First-principles data

| Crystal | Space group | System | experiment | Functional | Remark | Result |
|---|---|---|---|---|---|---|
| tetragonal Sr2IrZn3Ga4 | #115 | - | - | DFT-r2SCAN | - | energy above hull 60 meV/atom; cohesive energy 3.08 eV/atom; states at Fermi level 0.45 per eV per atom; unenhanced Sommerfeld coefficient 10.6 mJ/(mol K²); density 7.07 g/cm³; formation energy with spin-orbit coupling -0.426 eV/atom |
| Zr6SnC | R-3 | - | - | DFT-r2SCAN | - | energy above hull 79 meV/atom; cohesive energy 6.04 eV/atom; states at Fermi level 0.91 per eV per atom; unenhanced Sommerfeld coefficient 17.04 mJ/(mol K²); density 6.69 g/cm³; formation energy with spin-orbit coupling -0.417 eV/atom |
| tetragonal LaMnIrSi2 | #119 | - | - | DFT-r2SCAN | - | energy above hull 0.0 meV/atom; cohesive energy 5.62 eV/atom; states at Fermi level 0.35 per eV per atom; unenhanced Sommerfeld coefficient 4.10 mJ/(mol K²); density 8.30 g/cm³; formation energy with spin-orbit coupling -0.894 eV/atom |
| Ca3Al2N4 | Pnna | - | - | DFT-r2SCAN | - | vibrational entropy (50 K) 7.2 J/(mol K); vibrational entropy (100 K) 34.2 J/(mol K); vibrational entropy (200 K) 100.8 J/(mol K); vibrational entropy (298 K) 160.2 J/(mol K); vibrational entropy (600 K) 293.4 J/(mol K); vibrational entropy (1000 K) 401.4 J/(mol K) |
| monoclinic K2Cd3SnP4 | #8 | - | - | r²SCAN+rVV10 | - | energy above hull 0.0 meV/atom; cohesive energy 2.71 eV/atom; states at Fermi level 0.03 per eV per atom; unenhanced Sommerfeld coefficient 0.7 mJ/(mol K²); density 4.28 g/cm³; formation energy with spin-orbit coupling -0.364 eV/atom |
| tetragonal NdOsSi3 | #107 | - | - | DFT-r2SCAN | - | vibrational entropy (50 K) 12.5 J/(mol K); vibrational entropy (100 K) 45.0 J/(mol K); vibrational entropy (200 K) 103.0 J/(mol K); vibrational entropy (298 K) 145.5 J/(mol K); vibrational entropy (600 K) 227.5 J/(mol K); vibrational entropy (1000 K) 290.5 J/(mol K) |
| cubic TiVFeCo | #216 | +1.6% biaxial strain parallel to (001) | - | PBEsol+DMFT | - | electronic heat capacity coefficient γ 34.124 mJ/(mol K²) |
| orthorhombic V6WRu | #38 | - | - | DFT-r2SCAN | - | energy above hull 16 meV/atom; cohesive energy 5.48 eV/atom; states at Fermi level 1.01 per eV per atom; unenhanced Sommerfeld coefficient 19.12 mJ/(mol K²); density 9.07 g/cm³; formation energy with spin-orbit coupling -0.193 eV/atom |
| tetragonal ordered In3.75Ga0.25Sn | #123 | - | - | DFT-r2SCAN | - | cohesive energy 2.53 eV/atom; states at Fermi level 0.38 per eV per atom; unenhanced Sommerfeld coefficient 4.40 mJ/(mol K²); density 7.21 g/cm³; formation energy with spin-orbit coupling 0.059 eV/atom |
| monoclinic wolframite ScNbO4 | - | - | - | r²SCAN, harmonic, at constant volume | - | harmonic heat capacity at 298 K by r2SCAN 111.6 J/(mol K) |
| monoclinic Sc8Fe2Pt | #12 | - | - | DFT-r2SCAN | - | energy above hull 167 meV/atom; cohesive energy 4.46 eV/atom; states at Fermi level 0.81 per eV per atom; unenhanced Sommerfeld coefficient 20.9 mJ/(mol K²); density 4.87 g/cm³; formation energy with spin-orbit coupling -0.162 eV/atom |
| rhombohedral In3Sn2 | #166 | - | - | DFT-r2SCAN | - | cohesive energy 2.64 eV/atom; states at Fermi level 0.49 per eV per atom; unenhanced Sommerfeld coefficient 5.80 mJ/(mol K²); density 7.21 g/cm³; formation energy with spin-orbit coupling 0.102 eV/atom |
| a-In–Ge–Se (16 at.% In, 46 at.% Ge and 38 at.% Se) | - | - | - | r²SCAN+rVV10 | a learned potential made the glass | vibrational entropy at 300 K 4.82 k_B per atom; zero-point energy 26.1 meV/atom |
| trigonal ordered Cd0.2Zn0.8S | #156 | - | - | DFT-r2SCAN | - | vibrational entropy (50 K) 7.6 J/(mol K); vibrational entropy (100 K) 21.0 J/(mol K); vibrational entropy (200 K) 44.8 J/(mol K); vibrational entropy (298 K) 62.2 J/(mol K); vibrational entropy (600 K) 95.2 J/(mol K); vibrational entropy (1000 K) 120.4 J/(mol K) |
| tetragonal Co2NiGa | #123 | - | - | PBEsol+DMFT | - | electronic heat capacity coefficient γ 68.12 mJ/(mol K²) |
| tetragonal CoRh2Ir9 | #123 | - | - | DFT-r2SCAN | - | energy above hull 25 meV/atom; cohesive energy 6.63 eV/atom; states at Fermi level 0.95 per eV per atom; unenhanced Sommerfeld coefficient 26.8 mJ/(mol K²); density 19.86 g/cm³; formation energy with spin-orbit coupling -0.003 eV/atom |
| InGa4Sb5 | R3m | - | - | r²SCAN+rVV10 | - | vibrational entropy (50 K) 68 J/(mol K); vibrational entropy (100 K) 162 J/(mol K); vibrational entropy (200 K) 303 J/(mol K); vibrational entropy (298 K) 396 J/(mol K); vibrational entropy (600 K) 566 J/(mol K); vibrational entropy (1000 K) 692 J/(mol K) |
| monoclinic La2NiSiN | #11 | - | - | DFT-r2SCAN | - | energy above hull 92 meV/atom; cohesive energy 5.37 eV/atom; states at Fermi level 0.52 per eV per atom; unenhanced Sommerfeld coefficient 6.10 mJ/(mol K²); density 6.10 g/cm³ |
| L10 NiPt | #123 | double counting: fixed, bands: pbesol, kelvin: 600 | Pt0.5Ni0.5 (alloy, disordered fcc, Fm-3m): Sommerfeld coefficient 12.81 mJ/(mol K²) (polycrystal, disordered, low-temperature specific heat) | PBEsol+DMFT at 600 K with a fixed double counting | - | magnetic ions' share of the states at the poorer edge of the gap by DMFT, taken as 0 if there is no gap or a wide band sets it 0.00 %; electronic heat capacity coefficient by DMFT 13.6 mJ/(mol K²) |
| monoclinic FeCoP6 | #12 | - | - | DFT-r2SCAN | - | energy above hull 47 meV/atom; cohesive energy 4.11 eV/atom; states at Fermi level 0.05 per eV per atom; unenhanced Sommerfeld coefficient 0.96 mJ/(mol K²); density 4.32 g/cm³ |
| monoclinic YVF5 | #15 | - | - | r²SCAN+U | - | vibrational entropy (50 K) 14.0 J/(mol K); vibrational entropy (100 K) 51.1 J/(mol K); vibrational entropy (200 K) 122.5 J/(mol K); vibrational entropy (298 K) 178.5 J/(mol K); vibrational entropy (600 K) 289.8 J/(mol K); vibrational entropy (1000 K) 376.6 J/(mol K) |
| monoclinic SrP2 | #14 | - | - | DFT-r2SCAN | - | vibrational entropy (50 K) 11.1 J/(mol K); vibrational entropy (100 K) 33.6 J/(mol K); vibrational entropy (200 K) 69.9 J/(mol K); vibrational entropy (298 K) 95.7 J/(mol K); vibrational entropy (600 K) 145.2 J/(mol K); vibrational entropy (1000 K) 183.0 J/(mol K) |
| orthorhombic LaNi4Co | #65 | - | - | PBEsol+DMFT | - | electronic heat capacity coefficient γ 63.30 mJ/(mol K²) |
| rhombohedral AgInS2 | #166 | - | - | DFT-r2SCAN | - | isochoric heat capacity (50 K) 38.8 J/(mol K); isochoric heat capacity (100 K) 68.4 J/(mol K); isochoric heat capacity (200 K) 89.2 J/(mol K); isochoric heat capacity (298 K) 94.8 J/(mol K); isochoric heat capacity (600 K) 98.4 J/(mol K); isochoric heat capacity (1000 K) 99.2 J/(mol K) |